Computed values

[r²SCAN+rVV10] Cs₂Ti₉Pb₅Bi₆ (Fmmm, no. 69) (remark: the magnetic order is undecided): magnetic moment = 2.15 μB/formula unit
[r²SCAN] Pt₁₀NiPd (C2/m, no. 12) (remark: another spin order may be lower): magnetic moment = 2.03 μB/formula unit
[HSE06+D3(BJ)] HfPtVS₆ (P312, no. 149) (remark: another spin order may be lower): magnetic moment = 1.00 μB/formula unit
[r²SCAN+rVV10] ZnGaON (Pca21): magnetic moment = 0.00 μB/formula unit